r²SCAN with spin–orbit coupling gives Co<sub>4</sub>PdPt<sub>3</sub> (No. 12) a spin magnetisation of 1.02 T.

r2SCAN gives VMo<sub>4</sub>Rh<sub>5</sub> (No. 47) a reflectance (450 nm) of 67 %, a reflectance (550 nm) of 66 %, a reflectance (633 nm) of 67 % and a reflectance (650 nm) of 67 %.